Within Boltzmann equation in r²SCAN+U, with Ta's mass set to 50.9, Cu₁₁Ta₆O₂₆ [P1̄] (temperature: 300, mass of: Ta, mass: 50.9) is found to have a mean relative phonon linewidth at 300 K (BTE, r2SCAN+U, one element's mass changed) of 2.85 %, an interband tunnelling share of the lattice thermal conductivity at 300 K (Boltzmann equation, r²SCAN+U, modified mass for one element) of 21.31 %, a four-phonon scattering fraction for heat-carrying phonons at 300 K (BTE, r2SCAN+U, one element's mass changed) of 5.7 % and a κ-weighted median phonon MFP at 300 K with mass substitution on one element (Boltzmann transport, r2SCAN with Hubbard U) of 32.6 nm.